First-principles data

orthorhombic La2CrSbO7 (space group Imma) / r²SCAN+U / absolute local spin moment on Cr including SOC: 2.53 Bohr magnetons / net spin moment with SOC: 3.00 μB per formula unit
double perovskite Ca2CoWO6 / r²SCAN+U / absolute local spin moment on Co including SOC: 2.61 Bohr magnetons
orthorhombic RbPuTeBr2 (space group Cmcm) / r²SCAN+rVV10 / absolute local spin moment on Pu including SOC: 4.60 Bohr magnetons / net spin moment with SOC: 4.85 μB per formula unit
orthorhombic VAt2Cl (space group Cmcm) / r²SCAN+rVV10 / absolute local spin moment on V including SOC: 1.96 Bohr magnetons / net spin moment with SOC: 2.16 μB per formula unit
hexagonal ytterbium manganite (space group P6_3cm) / r²SCAN+U / absolute local spin moment on Yb including SOC: 0.86 Bohr magnetons / absolute local spin moment on Mn including SOC: 3.25 Bohr magnetons / net spin moment with SOC: 2.25 μB per formula unit
monoclinic K2Sc2NpS6 (space group C2/m) / r²SCAN+rVV10 / absolute local spin moment on Np including SOC: 2.75 Bohr magnetons
monoclinic Co2Ni2Ir (space group C2/m) / r2SCAN / absolute local spin moment on Co including SOC: 2.04 Bohr magnetons / absolute local spin moment on Ni including SOC: 0.80 Bohr magnetons / absolute local spin moment on Ir including SOC: 0.78 Bohr magnetons / net spin moment with SOC: 6.10 μB per formula unit
monoclinic AcNiH4 (space group P2_1/m) / r2SCAN / absolute local spin moment on Ni including SOC: 0.39 Bohr magnetons